First-principles data

crystal  space group  system  functional  remark  formation energy with Fermi level at valence band top (charge +1) [eV]  formation energy with Fermi level at valence band top (charge 0) [eV]
indium gallium zinc oxide  R3m  Bi substitutional on Ga (Bi_Ga), at the allowed chemical potentials that minimize its formation energy  r²SCAN with HSE06 band edges  further charges may be stable  0.11  1.63